DFT results

AlGa5Sb6 (R3) | r2SCAN | theoretical smallest valence-to-conduction band gap at the same k-point: 0.447 eV
CaCl4K2 (C2/m), (010) biaxial strain, ε = +2% | EV93 | relative permittivity εr (electronic contribution, averaged over directions): 2.393 | static refractive index n(0) averaged over directions: 1.547